First-principles data

Formula; Symmetry; Functional; Result
BaAl₂Ti₂O₈; P3̄; rigid-ion Morse (force field); "volume of the unit cell 208.1 Å³; number of formula units Z 1"
Rb₂KTlF₆; P2₁/c; DFT (r2SCAN); "volume of the conventional unit cell 391.0 Å³; number of formula units Z 2"